We ran HSE06 on CuGaSeTe in I212121 and found that its cell volume is 397.9 Å³ and its number of formula units Z is 4.